First-principles data

Crystal	Space group	Case	Theory	Result	experiment
Cu2Ge2Te3	P3_1	-	PET-MAD, harmonic, on a structure that the potential relaxed and DFT didn't	ω_upper/ω_lower of the lowest phonon gap (MLIP, 1 if none) 1.06; ZPE (MLIP) 24.8 meV per atom; vibrational entropy at 298 K from a machine-learning potential 279.3 J/(mol K)	-
Ti5As2	Pmc21	-	PET-OMat, harmonic, on a structure that the potential relaxed and DFT didn't	ω_upper/ω_lower of the lowest phonon gap (MLIP, 1 if none) 1.03; ZPE (MLIP) 39.1 meV per atom; vibrational entropy at 298 K from a machine-learning potential 189.0 J/(mol K)	-
aluminium vanadate (AlVO4)	P3_121	element: V	a learned potential, harmonic, on a structure that the potential relaxed and DFT didn't	ω_upper/ω_lower of the lowest phonon gap (MLIP, 1 if none) 1.05; ZPE (MLIP) 84.7 meV per atom; vibrational entropy at 298 K from a machine-learning potential 110.4 J/(mol K); V phonon band center (MLIP) 428 cm^-1	-
Ag4Ca3Si3	Amm2	-	PET-MAD, harmonic, on a structure that the potential relaxed and DFT didn't	ω_upper/ω_lower of the lowest phonon gap (MLIP, 1 if none) 1; ZPE (MLIP) 30.1 meV per atom; vibrational entropy at 298 K from a machine-learning potential 348 J/(mol K)	-
Fe4LaSi2	P6_3/mmc	-	PET-OMat, harmonic, on a structure that the potential relaxed and DFT didn't	ω_upper/ω_lower of the lowest phonon gap (MLIP, 1 if none) 1.13; ZPE (MLIP) 40.6 meV per atom; vibrational entropy at 298 K from a machine-learning potential 189.0 J/(mol K)	-
rock salt hafnium mononitride (HfN)	-	-	a learned potential, harmonic, on a structure that the potential relaxed and DFT didn't	ω_upper/ω_lower of the lowest phonon gap (MLIP, 1 if none) 2.84; ZPE (MLIP) 60.9 meV per atom; vibrational entropy at 298 K from a machine-learning potential 44.4 J/(mol K)	standard entropy = 45.66 J/(mol K) (298 K)
Zn3CaS4	Pmn2_1	-	PET-MAD, harmonic, on a structure that the potential relaxed and DFT didn't	ω_upper/ω_lower of the lowest phonon gap (MLIP, 1 if none) 1; ZPE (MLIP) 38.2 meV per atom; vibrational entropy at 298 K from a machine-learning potential 236.0 J/(mol K)	-
Zr3InN5	Cmcm	-	PET-MAD, harmonic, on a structure that the potential relaxed and DFT didn't	ω_upper/ω_lower of the lowest phonon gap (MLIP, 1 if none) 1; ZPE (MLIP) 65.2 meV per atom; vibrational entropy at 298 K from a machine-learning potential 172.8 J/(mol K)	-
SiNCl	Pca2_1	element: N	a learned potential, harmonic, on a structure that the potential relaxed and DFT didn't	ω_upper/ω_lower of the lowest phonon gap (MLIP, 1 if none) 1.27; ZPE (MLIP) 88.1 meV per atom; vibrational entropy at 298 K from a machine-learning potential 53.4 J/(mol K); N phonon band center (MLIP) 697 cm^-1	-
In2TeS5	P-1	-	PET-MAD, harmonic, on a structure that the potential relaxed and DFT didn't	ω_upper/ω_lower of the lowest phonon gap (MLIP, 1 if none) 1.02; ZPE (MLIP) 33.8 meV per atom; vibrational entropy at 298 K from a machine-learning potential 269.6 J/(mol K)	-
MoON	I4_1md	-	a learned potential, harmonic, on a structure that the potential relaxed and DFT didn't	ω_upper/ω_lower of the lowest phonon gap (MLIP, 1 if none) 1.31; ZPE (MLIP) 73.3 meV per atom; vibrational entropy at 298 K from a machine-learning potential 52.8 J/(mol K)	-
MgNpRuO6	P-1	-	PET-OMat, harmonic, on a structure that the potential relaxed and DFT didn't	ω_upper/ω_lower of the lowest phonon gap (MLIP, 1 if none) 1.03; ZPE (MLIP) 64.4 meV per atom; vibrational entropy at 298 K from a machine-learning potential 171.9 J/(mol K)	-
Fe3SrNa2K2P4O16	P2_1/c	-	a learned potential, harmonic, on a structure that the potential relaxed and DFT didn't	ω_upper/ω_lower of the lowest phonon gap (MLIP, 1 if none) 1.18; ZPE (MLIP) 79.4 meV per atom; vibrational entropy at 298 K from a machine-learning potential 557 J/(mol K)	-
SnCd12Sr5As12	P-31m	element: Sn	a learned potential, harmonic, on a structure that the potential relaxed and DFT didn't	ω_upper/ω_lower of the lowest phonon gap (MLIP, 1 if none) 1; ZPE (MLIP) 22.1 meV per atom; vibrational entropy at 298 K from a machine-learning potential 1254 J/(mol K); Sn phonon band center (MLIP) 55 cm^-1; rms displacement of Sn along one axis at 298 K from a machine-learned potential 0.183 Å	-
SnTaO4	C2/c	-	PET-MAD, harmonic, on a structure that the potential relaxed and DFT didn't	ω_upper/ω_lower of the lowest phonon gap (MLIP, 1 if none) 1.04; ZPE (MLIP) 64.3 meV per atom; vibrational entropy at 298 K from a machine-learning potential 126.0 J/(mol K)	-
Mg2SrGe	Cmcm	-	PET-MAD, harmonic, on a structure that the potential relaxed and DFT didn't	ω_upper/ω_lower of the lowest phonon gap (MLIP, 1 if none) 1.07; ZPE (MLIP) 29.1 meV per atom; vibrational entropy at 298 K from a machine-learning potential 139.2 J/(mol K)	-
Ba2MgWO6	Fm-3m	element: Mg	a learned potential, harmonic, on a structure that the potential relaxed and DFT didn't	ω_upper/ω_lower of the lowest phonon gap (MLIP, 1 if none) 1.08; ZPE (MLIP) 61.2 meV per atom; vibrational entropy at 298 K from a machine-learning potential 216 J/(mol K); Mg phonon band center (MLIP) 309 cm^-1; rms displacement of Mg along one axis at 298 K from a machine-learned potential 0.070 Å	-
NiGe4	P-3m1	-	PET-MAD, harmonic, on a structure that the potential relaxed and DFT didn't	ω_upper/ω_lower of the lowest phonon gap (MLIP, 1 if none) 1; ZPE (MLIP) 31.9 meV per atom; vibrational entropy at 298 K from a machine-learning potential 165.0 J/(mol K)	-
CoBa4S5	Pmc2_1	-	PET-OMat, harmonic, on a structure that the potential relaxed and DFT didn't	ω_upper/ω_lower of the lowest phonon gap (MLIP, 1 if none) 1.02; ZPE (MLIP) 25.6 meV per atom; vibrational entropy at 298 K from a machine-learning potential 390 J/(mol K)	-
Mg5CBi2	Pnma	-	PET-OMat, harmonic, on a structure that the potential relaxed and DFT didn't	ω_upper/ω_lower of the lowest phonon gap (MLIP, 1 if none) 1.02; ZPE (MLIP) 37.1 meV per atom; vibrational entropy at 298 K from a machine-learning potential 274.4 J/(mol K)	-
Y2BC2	I4/mmm	-	a learned potential, harmonic, on a structure that the potential relaxed and DFT didn't	ω_upper/ω_lower of the lowest phonon gap (MLIP, 1 if none) 1.34; ZPE (MLIP) 75.1 meV per atom; vibrational entropy at 298 K from a machine-learning potential 92.0 J/(mol K)	-
BiLaO3	R3c	-	a learned potential, harmonic, on a structure that the potential relaxed and DFT didn't	ω_upper/ω_lower of the lowest phonon gap (MLIP, 1 if none) 1; ZPE (MLIP) 48.0 meV per atom; vibrational entropy at 298 K from a machine-learning potential 138.5 J/(mol K)	-
aluminum antimonide (AlSb)	-	-	a learned potential, harmonic, on a structure that the potential relaxed and DFT didn't	ω_upper/ω_lower of the lowest phonon gap (MLIP, 1 if none) 1.88; ZPE (MLIP) 37.8 meV per atom; vibrational entropy at 298 K from a machine-learning potential 63.8 J/(mol K)	standard entropy = 63 J/(mol K) (zincblende, 298 K)
silicon dioxide (SiO2)	R-3c	-	a learned potential, harmonic, on a structure that the potential relaxed and DFT didn't	ω_upper/ω_lower of the lowest phonon gap (MLIP, 1 if none) 1.25; ZPE (MLIP) 107.2 meV per atom; vibrational entropy at 298 K from a machine-learning potential 38.1 J/(mol K)	SiO2 (tridymite): standard entropy = 43.35 J/(mol K) (298 K)